Computed values

Formula	Space group	Case	Functional	Remark	Result
hexagonal KSnAs(10-10) grown on cubic GaSb(110)	-	-	r2SCAN+rVV10 with HSE06 band edges	-	VBO (KSnAs relative to GaSb) -0.15 eV; CBO (KSnAs relative to GaSb) 0.09 eV
orthorhombic As1 Ba2 In1 S5	#36	holes	r2SCAN+SOC	-	maximum PF/τ at 300 K 12 ×10¹⁰ W/(m K² s); maximum PF/τ at 600 K 21 ×10¹⁰ W/(m K² s); maximum PF/τ at 900 K 24 ×10¹⁰ W/(m K² s)
tetragonal dihafnium silicide(100)	#140	Hf-terminated, with Si beneath	DFT-r2SCAN	-	azimuthally averaged tensile surface stress 0.8 N/m
orthorhombic strontium magnesium bromide Sr3MgBr8	#21	-	r2SCAN+rVV10	-	hole mass along the a-axis 2.0 m₀; mh* along c 2.5 m₀; hole effective mass along the b axis 46 m₀
monoclinic Ba2 Cu2 S1 Te2	#12	-	r2SCAN+rVV10	-	computed minimum direct band gap 1.10 eV; computed band gap with SOC 0.95 eV
tetragonal lanthanum cobalt nickel arsenide LaCoNiAs2	#129	-	MACE-MPA-0 (machine-learned potential)	-	B0 117 GPa
tetragonal Ag2 Cd1 O4 Si1	#82	holes	r2SCAN+SOC	The undoped crystal's own electrons and holes change the coefficient by 10 μV/K or more up to 10¹⁸ per cm³ at 300 K, up to 10¹⁹ at 600 K and up to 10²⁰ at 900 K, and the second set's often at heavier doping and lower temperature too. Those values, of which some even have their sign reversed, hang on the gap, and on giving electrons and holes the same relaxation time. r2SCAN usually makes a gap too narrow. HSE06 gives these bands a gap of 1.24 eV	maximum PF/τ at 300 K 5.0 ×10¹⁰ W/(m K² s); maximum PF/τ at 600 K 12 ×10¹⁰ W/(m K² s); maximum PF/τ at 900 K 17 ×10¹⁰ W/(m K² s)
ullmannite-type BiIrS	-	H_i, growth conditions most conducive to defect formation	r2SCAN with HSE06 band edges	-	formation energy E_f of the defect with charge +1 for a Fermi level at the top of the valence band 0.87 eV; formation energy E_f of the defect with charge 0 for a Fermi level at the top of the valence band 2.26 eV; formation energy E_f of the defect with charge -1 for a Fermi level at the top of the valence band 3.85 eV